First-principles data

Calculations on HgMg3Se3Te (space group P3m1) with HSE yield a volume of the unit cell of 229.1 Å³ and a number of formula units Z of 1.
With LDA, we obtain for SnTiO2Se (space group Pmm2) a volume of the unit cell of 81.41 Å³, a number of formula units Z of 1 and a volume per atom of 16.28 Å³.
With r²SCAN+rVV10, we obtain for PbBiO2F (space group P3m1) a volume of the unit cell of 82.90 Å³, a number of atoms in the cell of 5 and a volume per atom of 16.58 Å³.
Calculations on TiNbN2 (space group C2/m) with GGA-PBEsol yield a volume of the unit cell (Z = 6) of 240.1 Å³ and a volume per atom of 10.01 Å³.
With r²SCAN, we obtain for Ca2AgSi3 (space group Fmmm) a volume of the unit cell (48 atoms) of 1031 Å³ and a volume per atom of 21.47 Å³.
Calculations on aluminium arsenide with PBEsol+D3(BJ) yield a volume of the unit cell (Z = 4) of 180.5 Å³.
Calculations on Ag2Ga3Al3 (space group P-4m2) with GGA-PBEsol yield a volume of the unit cell of 134.8 Å³, a number of atoms in the cell of 8 and a volume per atom of 16.85 Å³.
With GGA-PBEsol, we obtain for Rh3Sn (space group P63/mmc) a volume of the unit cell (8 atoms) of 119.2 Å³.
With r²SCAN+U, we obtain for Cd4NiO5 (space group C2/m) a volume of the unit cell (Z = 2) of 244.6 Å³.
With RPBE, we obtain for Ga2AlSb3 (space group P3m1) a volume of the unit cell (Z = 1) of 188.0 Å³.
With PBE+U, we obtain for Li2EuNb2O7 (space group Cmcm) a volume of the unit cell (Z = 4) of 586.6 Å³ and a volume per atom of 12.22 Å³.
Calculations on KCaCu2P2 (space group P63/mmc) with r²SCAN yield a volume of the unit cell of 246.0 Å³ and a number of formula units Z of 2.
Calculations on LuNi2O4 (space group Fd-3m) with r²SCAN yield a volume of the unit cell of 626.6 Å³ and a number of formula units Z of 8.
Calculations on Cs2MgZnSb2 (space group Ibam) with r²SCAN+rVV10 yield a volume of the unit cell of 815.0 Å³, a number of atoms in the cell of 24 and a volume per atom of 33.96 Å³.
Calculations on Al8Te12S3 (space group C2/c) with r²SCAN+rVV10 yield a volume of the unit cell (92 atoms) of 2634 Å³ and a volume per atom of 28.63 Å³.
With HSE, we obtain for TaRuGe (space group P-6m2) a volume of the unit cell (Z = 1) of 45.38 Å³.
With r²SCAN, we obtain for Hf3PbN (space group Cmcm) a volume of the unit cell of 370.4 Å³ and a number of formula units Z of 4.
Calculations on Ga4P2AsSb (space group I-4) with GFN1-xTB (tight binding) yield a volume of the unit cell of 388.0 Å³ and a number of formula units Z of 2.
Calculations on ScZr3In2N2 (space group P3m1) with r²SCAN yield a volume of the unit cell (8 atoms) of 139.1 Å³.
With GGA-PBEsol, we obtain for La5Al (space group Cmmm) a volume of the unit cell (12 atoms) of 364.5 Å³.
With r²SCAN+rVV10, we obtain for YFeB (space group P4/nmm) a volume of the unit cell (6 atoms) of 94.37 Å³ and a volume per atom of 15.73 Å³.
Calculations on Sc3Pd4Ga (space group P4/mmm) with r²SCAN yield a volume of the unit cell of 135.4 Å³ and a number of formula units Z of 1.
With rev-vdW-DF2, we obtain for Tl2HfCl2Br4 (space group C2/m) a volume of the unit cell of 548.5 Å³ and a number of formula units Z of 2.
With r²SCAN+rVV10, we obtain for CsHfReN4 (space group R-3m) a volume of the unit cell (hexagonal axes) of 921.1 Å³ and a number of atoms in the cell of 42.
Calculations on TiMn2 (space group R-3m) with r²SCAN yield a volume of the unit cell (hexagonal axes, Z = 6) of 248.4 Å³.
With r²SCAN, we obtain for LiTc2B2 (space group P4/mbm) a volume of the unit cell of 97.10 Å³, a number of atoms in the cell of 10 and a volume per atom of 9.710 Å³.
With MACE-MPA-0+D3(BJ) (machine-learned potential), we obtain for ScGaN2 (space group P4/nmm) a volume of the unit cell of 84.05 Å³, a number of atoms in the cell of 8 and a volume per atom of 10.51 Å³.
Calculations on CaNi3Zn2 (space group P6/mmm) with LDA yield a volume of the unit cell (Z = 1) of 82.44 Å³ and a volume per atom of 13.74 Å³.
Calculations on CsSrBr3 (space group Pnma) with SevenNet-l3i5 (machine-learned potential) yield a volume of the unit cell (Z = 4) of 844.5 Å³ and a volume per atom of 42.22 Å³.
With LDA, we obtain for RuCoSi4 (space group R-3m) a volume of the unit cell (hexagonal axes) of 241.8 Å³ and a number of atoms in the cell of 18.
Calculations on nickel cobalt sulphide (space group Fd-3m) with GGA-PBEsol yield a volume of the unit cell (56 atoms) of 778.0 Å³.
With EAM (force field), we obtain for TiPd3 (space group I4/mmm) a volume of the unit cell of 125.8 Å³, a number of formula units Z of 2 and a volume per atom of 15.72 Å³.